DFT results

| compound | symmetry | functional | result |
|---|---|---|---|
| magnesium lithium tin telluride MgLi₂SnTe₄ | No. 82 | DFT (r2SCAN) | unit cell volume (Z = 2) 528.2 Å³ |
| Ba₂NaLiTe₂F₂ | No. 115 | PET-MAD-S 1.6 (machine-learned potential) | unit cell volume (8 atoms) 209.9 Å³ |
| Ti-Ta-Ru compound Ti₃TaRu₄ | No. 123 | DFT-PBEsol | conventional cell volume 115.7 Å³; number of formula units Z 1; volume per atom 14.46 Å³ |
| In₂GaAlP₂As₂ | No. 8 | DFT (LDA) | unit cell volume 377.0 Å³; number of formula units Z 2 |
| titanium hydride Ti₂H₃ | No. 115 | DFT-PBE | unit cell volume 41.90 Å³; number of atoms in the cell 5 |
| rubidium lutetium scandium sulfide Rb₂LuScS₄ | No. 164 | PET-MAD-S 1.6 (machine-learned potential) | conventional cell volume 201.4 Å³; number of atoms in the cell 8 |
| Ti-Nb-Al-Pt compound TiNbAl₃Pt₃ | No. 25 | PET-OMAD-S (machine-learned potential) | volume of the conventional unit cell (Z = 2) 244.6 Å³ |
| Ti-Re-Al compound Ti₃Re₈Al | No. 156 | DFT-PBEsol | volume of the conventional unit cell (Z = 1) 190.1 Å³; volume per atom 15.84 Å³ |
| ZrWSn₂Se₃S₅ | No. 1 | r2SCAN+D3(BJ)-ATM | unit cell volume (12 atoms) 292.5 Å³; volume per atom 24.38 Å³ |
| cadmium zinc selenide CdZnSe₂ | No. 160 | DFT (r2SCAN) | unit cell volume (hexagonal axes, 12 atoms) 306.9 Å³ |
| SrBiO₂Br | No. 63 | DFT (r2SCAN) | conventional cell volume (Z = 4) 425.4 Å³; volume per atom 21.27 Å³ |
| scandium silver selenide ScAgSe₂ | No. 113 | DFT (r2SCAN) | unit-cell volume 175.7 Å³; number of formula units Z 2 |
| SmMn₄GeSi | No. 58 | DFT-PBE | cell volume (28 atoms) 408.5 Å³ |
| magnesium germanium nitride | No. 187 | DFT (LDA) | cell volume 56.71 Å³; number of atoms in the cell 4; volume per atom 14.18 Å³ |
| cerussite (lead carbonate) | - | optB88-vdW | volume of the unit cell (Z = 4) 272.6 Å³ |
| Pd-Pt-Au compound Pd₅Pt₆Au | No. 71 | DFT (r2SCAN) | volume of the unit cell 367.0 Å³; number of formula units Z 2 |